{"formula": "In₅Ga₂As₃P₄", "sg": "R3m, rhombohedral", "xc": "PBEsol", "remark": "doubtful", "lattice thermal conductivity in the c direction at 300 K [W/m·K]": 12.93}
{"formula": "amorphous In38Ga35Sn27 oxide", "xc": "r²SCAN+rVV10", "remark": "a learned potential made the glass", "Cahill–Pohl κ_min at 300 K [W/m·K]": 0.94, "glass-limit thermal conductivity from Cahill's formula for T ≫ Θ_D [W/m·K]": 1.1, "longitudinal acoustic (LA) sound velocity v_LA [km s⁻¹]": 5.14, "shear wave velocity [km s⁻¹]": 2.58}
{"formula": "pseudobrookite-type Al₂TiO₅", "xc": "r2SCAN", "ε_∞": 3.85, "ionic part of the relative permittivity": 10.5, "index of refraction (n)": 1.96, "birefringence δ": 0.099, "below-gap reflectance": 0.105, "α_el [Å³ per formula unit]": 9.44, "measured": "refractive index = 2.025 (at 589 nm, least principal value)"}
{"formula": "Nd₃Te₄", "sg": "I4̄3d, cubic", "xc": "r2SCAN", "remark": "4f moments left out", "net magnetization [μ_B/atom]": 0.00}